With r²SCAN, we obtain for cubic ZrTiFe4 (space group F-43m, #216) a mean net atomic charge of Zr from Bader analysis of 1.37 e, a mean net atomic charge of Ti from Bader analysis of 1.21 e and a mean net atomic charge of Fe from Bader analysis of -0.65 e.